Computed values

Calculations on In₃Ga₂₁Te₁₀Br₂S₁₂ (#143) (far pair) with r2SCAN+D3(BJ) (remark: doubtful: it includes the strain energy of another functional's geometry) yield a defect pairing energy (negative when pairing is favourable) of 0.110 eV.

Calculations on SnPt₇Al₄ (#8) (far pair) with HISS (remark: doubtful: it includes the strain energy of another functional's geometry) yield a defect pairing energy (negative when pairing is favourable) of 1.410 eV.